DFT results

| Crystal | Symmetry | Method | Average distance from the Cl site to its first coordination shell [Å] |
|---|---|---|---|
| C$_{10}$Cl$_8$ | P2$_1$/c, no. 14 | HSE06+D3 | 1.702 |